Q: What does PBE+D3(BJ) give for ordered Hg0.375Zn0.625S (Pm, No. 6)?
A: The cell volume V is 343.1 Å³ and the number of atoms in the cell is 16.

Q: What does MACE-MPA-0 (machine-learned potential) give for Ca2CuFeO3Se (P4/nmm, No. 129)?
A: The cell volume V (16 atoms) is 235.8 Å³.

Q: What does MACE-MPA-0 (machine-learned potential) give for the platinum palladium silicide PtPdSi (P3m1, No. 156)?
A: The cell volume V is 92.47 Å³, the number of atoms in the cell is 6 and the volume per atom is 15.41 Å³.

Q: What does r2SCAN+D3(BJ)-ATM give for ordered NaIn0.5Ga0.5Se2 (I-4, No. 82)?
A: The cell volume V is 444.1 Å³ and the number of atoms in the cell is 16.

Task: estimate the rVV10 result for the indium gallium sulfide In3GaS4 (R3m, No. 160).
Answer: cell volume V (hexagonal axes) 623.9 Å³ and number of formula units Z 3

Task: estimate the HSE result for NbVMo2 (Imm2).
Answer: cell volume V (8 atoms) 122.8 Å³

Q: What does revPBE give for AgAl intermetallic (P-6m2, No. 187)?
A: The cell volume V is 34.52 Å³ and the number of formula units Z is 1.

Task: estimate the r²SCAN result for the manganese cobalt gold nitride Mn4CoAuN2 (P-6m2, No. 187).
Answer: cell volume V 94.40 Å³, number of formula units Z 1 and volume per atom 11.80 Å³